r2SCAN+rVV10 gives La2ZnO4 (I4/mmm, tetragonal) a computed electronic band gap of 0.71 eV. an optimally tuned hybrid with spin-orbit coupling predicts that Rb3CuO2 (P2_1/c, monoclinic) has a computed electronic band gap of 4.08 eV. HSE06 gives In2SnSe5 (P1, triclinic) a computed electronic band gap of 1.74 eV. HSE06 gives AgGa5Se8 (C2, monoclinic) a computed electronic band gap of 1.24 eV. HSE06 gives K2IF (P4/nmm, tetragonal) a computed electronic band gap of 5.43 eV. LDA gives In7As2Sb5 (R3m, rhombohedral) (-1.5% uniaxial strain along [11-20]) a computed electronic band gap of 0.00 eV. r2SCAN+rVV10 predicts that AgCuSF6 (P1) has a computed electronic band gap of 0.95 eV. HISS predicts that Mo3NbN4 (I4/mmm, tetragonal) has a computed electronic band gap of 0.00 eV.